Calculated properties

BaMgSnS4 in I-4
functional: PBE
total spin moment: 0.00 μB per formula unit

Ag2AuF6 in P42/m
functional: r2SCAN
total spin moment: 0.00 μB per formula unit

V2CrS4Se2 in P3m1
functional: r2SCAN+rVV10
remark: another spin order may be lower
magnetic moment: 3.91 μB/formula unit

LiCuCr2O4 in P-3m1
functional: r2SCAN+U
magnetic moment: 0.00 μB per formula unit

K2Te5 in Cmcm
functional: r2SCAN+rVV10
magnetic moment per formula unit: 0.00 μB

NbVO5 in Pnma
functional: r2SCAN
net magnetic moment: 0.00 μB/formula unit

SiBrCl in P2_1/m
functional: r2SCAN+rVV10
net moment: 0.00 μB/formula unit

Fe3Ni12Ge in P4/mmm
functional: r2SCAN
remark: the magnetic order is undecided
magnetic moment per formula unit: 16.94 μB

SrFeO3 in R-3m
functional: r2SCAN
magnetic moment per formula unit: 3.0 μB

Zn6Ga10Ge9N26 in P3
functional: r2SCAN
magnetic moment: 0.00 μB/formula unit

K2Al2As2O7 in P6_3mc
functional: r2SCAN+rVV10
total spin moment per formula unit: 0.00 μB

BaRhO3 in Pm-3m
functional: r2SCAN
M_tot: 1.46 μB per formula unit